DFT results

Crystal & Symmetry & Theory & Plasma frequency along the a axis [eV] & c-axis plasma frequency [eV] \\
\hline
RhTa8 & I4/mmm & PBEsol with spin–orbit coupling & 4.2 & 6.5 \\